First-principles data

LiBaZr2F11 (#87), at a temperature of 300 K | r²SCAN | median mean free path of heat-carrying phonons 19 nm | median heat-carrier speed 2.6 km s⁻¹ | τ_median of heat-conducting phonons 5.9 ps
IrPdCuAl (#216), uniaxially strained by +1% along [110], zero transverse strain | MACE-MPA-0 (machine-learned potential) | lowest Γ-point phonon frequency excluding acoustic modes (imaginary reported as negative) 134.5 cm-1
La2CuGaSe5 (Cmc21), Se vacancy, site 4a at 0 0.31 0.34, in the growth that favours it most | r2SCAN+rVV10 with HSE06 band edges | ΔE_f(q = +2) with the Fermi energy at the VBM -0.02 eV | ΔE_f(q = +1) with the Fermi energy at the VBM 0.97 eV | ΔE_f(q = 0) with the Fermi energy at the VBM 1.55 eV | ΔE_f(q = -1) with the Fermi energy at the VBM 3.42 eV
ThPu4H10 (#139) | r²SCAN | first-neighbor distance r(Pu–H) 2.30 Å | first-neighbor distance r(Th–H) 2.35 Å